We ran r²SCAN on orthorhombic AlMg2 (space group Cmcm) and found that its reflectance at 450 nm is 88 %, its reflectance at 550 nm is 86 %, its reflectance at 633 nm is 86 % and its reflectance at 650 nm is 87 %.

We ran r²SCAN on orthorhombic Ga4YLa2 (space group Immm) and found that its reflectance at 450 nm is 47 %, its reflectance at 550 nm is 49 %, its reflectance at 633 nm is 49 % and its reflectance at 650 nm is 49 %.

When orthorhombic NiY2As (space group Amm2) is calculated with r²SCAN, the reflectance at 450 nm is 42 %, the reflectance at 550 nm is 47 %, the reflectance at 633 nm is 45 % and the reflectance at 650 nm is 44 %.

We ran r²SCAN on tetragonal Rh4Ti3Sc (space group P4/mmm) and found that its reflectance at 450 nm is 47 %, its reflectance at 550 nm is 43 %, its reflectance at 633 nm is 48 % and its reflectance at 650 nm is 50 %.

We ran r²SCAN on BaNi4P2 (space group R-3m) and found that its reflectance at 450 nm is 38 %, its reflectance at 550 nm is 46 %, its reflectance at 633 nm is 55 % and its reflectance at 650 nm is 55 %.

We ran r²SCAN on tetragonal AlPd3 (space group I4/mcm) and found that its reflectance at 450 nm is 60 %, its reflectance at 550 nm is 62 %, its reflectance at 633 nm is 59 % and its reflectance at 650 nm is 59 %.

When hexagonal AuCuNa2Te2 (space group P-6m2) is calculated with r²SCAN+rVV10, the reflectance at 450 nm is 31 %, the reflectance at 550 nm is 27 %, the reflectance at 633 nm is 26 % and the reflectance at 650 nm is 26 %.

We ran r²SCAN on Sr2MgAu2 (space group C2/m) and found that its reflectance at 450 nm is 63 %, its reflectance at 550 nm is 68 %, its reflectance at 633 nm is 69 % and its reflectance at 650 nm is 70 %.

We ran r²SCAN on trigonal Pt6SrB4 (space group P-3m1) and found that its reflectance at 450 nm is 37 %, its reflectance at 550 nm is 45 %, its reflectance at 633 nm is 51 % and its reflectance at 650 nm is 50 %.

We ran r²SCAN on hexagonal Au3Pt2Sc3 (space group P-62m) and found that its reflectance at 450 nm is 46 %, its reflectance at 550 nm is 52 %, its reflectance at 633 nm is 54 % and its reflectance at 650 nm is 54 %.

We ran r²SCAN on orthorhombic Au2Ag3Ge (space group Imma) and found that its reflectance at 450 nm is 60 %, its reflectance at 550 nm is 63 %, its reflectance at 633 nm is 65 % and its reflectance at 650 nm is 66 %.

When orthorhombic AuCu2Ge (space group Pnma) is calculated with r²SCAN, the reflectance at 450 nm is 60 %, the reflectance at 550 nm is 64 %, the reflectance at 633 nm is 67 % and the reflectance at 650 nm is 68 %.

When LaPdAuZn (space group R3m) is calculated with r²SCAN, the reflectance at 450 nm is 48 %, the reflectance at 550 nm is 53 %, the reflectance at 633 nm is 63 % and the reflectance at 650 nm is 64 %.

When monoclinic Sn6In5 (space group C2/m) is calculated with r²SCAN, the reflectance at 450 nm is 81 %, the reflectance at 550 nm is 80 %, the reflectance at 633 nm is 80 % and the reflectance at 650 nm is 80 %.

We ran r²SCAN on Sr2PdSi3 (space group Fmmm) and found that its reflectance at 450 nm is 34 %, its reflectance at 550 nm is 34 %, its reflectance at 633 nm is 40 % and its reflectance at 650 nm is 41 %.

When cubic Ir4Sc11 (space group Fm-3m) is calculated with r²SCAN, the reflectance at 450 nm is 46 %, the reflectance at 550 nm is 46 %, the reflectance at 633 nm is 46 % and the reflectance at 650 nm is 46 %.

When rhombohedral CrV3Ti2 (space group R-3m) is calculated with r²SCAN, the reflectance at 450 nm is 58 %, the reflectance at 550 nm is 62 %, the reflectance at 633 nm is 63 % and the reflectance at 650 nm is 63 %.

We ran r²SCAN+rVV10 on NbS4I (space group C2/c) and found that its reflectance at 450 nm is 24 %, its reflectance at 550 nm is 21 %, its reflectance at 633 nm is 27 % and its reflectance at 650 nm is 28 %.

When cubic Mg2YCa (space group Fm-3m) is calculated with r²SCAN, the reflectance at 450 nm is 52 %, the reflectance at 550 nm is 50 %, the reflectance at 633 nm is 50 % and the reflectance at 650 nm is 53 %.

When LaPd2Ge2 (space group P4/nmm) is calculated with r²SCAN, the reflectance at 450 nm is 39 %, the reflectance at 550 nm is 50 %, the reflectance at 633 nm is 52 % and the reflectance at 650 nm is 54 %.

When BiPdPtO6 (space group P-31c) is calculated with r²SCAN, the reflectance at 450 nm is 24 %, the reflectance at 550 nm is 26 %, the reflectance at 633 nm is 28 % and the reflectance at 650 nm is 27 %.

When orthorhombic AuIrLa3 (space group Cmcm) is calculated with r²SCAN, the reflectance at 450 nm is 32 %, the reflectance at 550 nm is 54 %, the reflectance at 633 nm is 62 % and the reflectance at 650 nm is 63 %.

When Ce3Ga (space group Pm-3m) is calculated with r²SCAN, the reflectance at 450 nm is 61 %, the reflectance at 550 nm is 67 %, the reflectance at 633 nm is 66 % and the reflectance at 650 nm is 66 %.

When monoclinic Ga2AuPd (space group C2/m) is calculated with r²SCAN, the reflectance at 450 nm is 51 %, the reflectance at 550 nm is 56 %, the reflectance at 633 nm is 63 % and the reflectance at 650 nm is 65 %.

When tetragonal InZn3Au4Ba2 (space group P-4m2) is calculated with r²SCAN, the reflectance at 450 nm is 65 %, the reflectance at 550 nm is 63 %, the reflectance at 633 nm is 64 % and the reflectance at 650 nm is 63 %.

When tetragonal Pt4Pd2Ca2P (space group I4/mmm) is calculated with r²SCAN, the reflectance at 450 nm is 51 %, the reflectance at 550 nm is 48 %, the reflectance at 633 nm is 51 % and the reflectance at 650 nm is 51 %.

We ran r²SCAN on monoclinic Sn3ZnRh2Ca2 (space group Cm) and found that its reflectance at 450 nm is 43 %, its reflectance at 550 nm is 45 %, its reflectance at 633 nm is 49 % and its reflectance at 650 nm is 50 %.

We ran r²SCAN on orthorhombic InLa (space group Pmma) and found that its reflectance at 450 nm is 59 %, its reflectance at 550 nm is 60 %, its reflectance at 633 nm is 59 % and its reflectance at 650 nm is 59 %.

When tetragonal Ga2PdIrLa (space group P4/nmm) is calculated with r²SCAN, the reflectance at 450 nm is 51 %, the reflectance at 550 nm is 51 %, the reflectance at 633 nm is 54 % and the reflectance at 650 nm is 55 %.

When Hf5S8 (space group R-3m) is calculated with r²SCAN, the reflectance at 450 nm is 25 %, the reflectance at 550 nm is 13 %, the reflectance at 633 nm is 32 % and the reflectance at 650 nm is 37 %.

When LaRh6GeAs3 (space group P-6m2) is calculated with r²SCAN, the reflectance at 450 nm is 51 %, the reflectance at 550 nm is 54 %, the reflectance at 633 nm is 52 % and the reflectance at 650 nm is 52 %.

When Cu2Zn8Ga (space group C2/m) is calculated with r²SCAN, the reflectance at 450 nm is 80 %, the reflectance at 550 nm is 79 %, the reflectance at 633 nm is 75 % and the reflectance at 650 nm is 74 %.